With AMSET without the carriers' screening of phonons (r2SCAN's bands fitted to HSE06's, with spin-orbit coupling), we obtain for GaAg₂BS₄ (space group I-4, no. 82) a μh (AMSET, 600 K) of 6 cm²/(V s), a maximum p-type power factor at 600 K from AMSET of 13.2 μW/(cm K²), an AMSET thermopower at 600 K for 10¹⁹ cm⁻³ hole doping of 515 uV/K, a ZT_max (p-type, T = 600 K, κph assumed) of 0.52, a hole mobility μh at 600 K along the second-highest-mobility axis (AMSET) of 8 cm²/(V s) and a polar optical phonon scattering rate of holes in the pure crystal at 600 K of 182.1 per ps.
Calculations on Ge₂SeS₂ (space group Cc, no. 9) with AMSET without the carriers' screening of phonons (r2SCAN's bands fitted to HSE06's, with spin-orbit coupling) yield a μh (AMSET, 600 K) of 5 cm²/(V s), a maximum p-type power factor at 600 K from AMSET of 6.7 μW/(cm K²), an AMSET thermopower at 600 K for 10¹⁹ cm⁻³ hole doping of 463 uV/K, a ZT_max (p-type, T = 600 K, κph assumed) of 0.29, a hole mobility μh at 600 K along the second-highest-mobility axis (AMSET) of 3 cm²/(V s) and a polar optical phonon scattering rate of holes in the pure crystal at 600 K of 267.8 per ps.